## cubic MgS(100) contacted by hexagonal Ti(0001)
r2SCAN+rVV10 with HSE06 band edges results
remark: this method failed a lab check: a barrier's change between two metals on one substrate
n-type Schottky barrier height: 0.114 eV
p-type Schottky barrier height: 3.72 eV

## UNTe in P4/nmm, no. 129
DFT-r2SCAN results
computed band-gap energy: 0.0 eV

## SrRhCuGe2 in I-4m2, no. 119
DFT-r2SCAN results
DOS at EF: 0.58 per eV per atom

## ScCrO4 in Fddd
r2SCAN+U results
net magnetization: 0.17 T
spin polarization at the Fermi level: 100 %